{"formula": "ordered Sn0.25Si0.75O2", "sg": "#160", "xc": "GGA-PBEsol", "computed smallest direct gap [eV]": 3.212}
{"formula": "K2SrC2O6", "sg": "#166", "xc": "HSE06@PBE", "computed smallest direct gap [eV]": 5.796}